Within HSE06, AlSb is found to have a computed smallest direct band-gap energy Eg,dir of 2.24 eV. Experimentally, it has a smallest direct gap of 2.32 eV.
K2Mg2Si2O7 [P-31m, No. 162] (at a pressure of 4.5 GPa) was studied in r²SCAN, where its min. optical phonon freq. at Γ (imag. as negative) equals 150.8 cm^-1.
A (110)-oriented surface of ordered Ta0.8Nb0.2Mo [P4/mmm, No. 123] (6.8 Å thick layer) was studied in HSE06, where its computed VBM–CBM gap equals 0.00 eV.
Rb2LiAlBi2 [Ibam] was studied in r2SCAN+rVV10, where its minimum Al–Bi interatomic distance equals 2.82 Å, its minimum Li–Bi interatomic distance equals 3.00 Å and its minimum Rb–Bi interatomic distance equals 3.67 Å.
Within r²SCAN, Mn3GaN [Pm-3m, No. 221] is found to have a formation energy from the elements of -0.41 eV/atom.
Within r²SCAN, Ta3In [P4/mmm, No. 123] is found to have a length of lattice vector a of 3.432 Å, a c-axis lattice parameter of 6.354 Å, a density ρ of 14.59 g/cm^3, an average nearest-neighbor distance of 2.868 Å, a shortest In–neighbor distance in the first coordination shell of 2.971 Å and a maximum first-shell bond length around indium of 3.432 Å.
AgSb3S6 [P2_1/m, No. 11] was studied in r²SCAN, where its average QTAIM atomic volume of Ag equals 18.3 Å3, its average QTAIM atomic volume of Sb equals 20.4 Å3 and its average QTAIM atomic volume of S equals 26.5 Å3.
Within r2SCAN+rVV10, Th2AsI2 [P-3m1] is found to have a bulk resistivity times mean free path along the axis where the product is largest of 973 ×10⁻¹⁶ Ω m².
Within r2SCAN+rVV10, TbTmGeCl2 [P3m1, No. 156] is found to have a me* (DOS) of 0.99 m0, a Nc at room temperature of 2.5e+19 cm^-3, an energy difference between the first and second conduction bands of 2.45 eV, a hole mass of 0.96 m0, a hole DOS mass mdh of 2.3 m0 and a 300 K effective density of valence-band states NV of 8.8e+19 cm^-3.
Cs2MnFe(CN)6 [Fm-3m] was studied in r²SCAN, where its average Cs Bader charge equals 0.92 e, its average Mn Bader charge equals 1.60 e, its average Fe Bader charge equals 1.04 e, its average C Bader charge equals 0.81 e and its average N Bader charge equals -1.56 e.
Within HSE06+BSE, GeH3Cl [Cmc2_1, No. 36] (biaxial ε∥ = -2%, (001) plane) is found to have an Eb^exc of the direct-exciton ground state of 1.454 eV, a lowest bright exciton energy of 4.793 eV and a refractive index n at 589 nm with electron-hole interaction of 1.807.
Within HSE06, SnPtS2Se2 [P3m1, No. 156] is found to have a computed Eg^dir of 1.750 eV.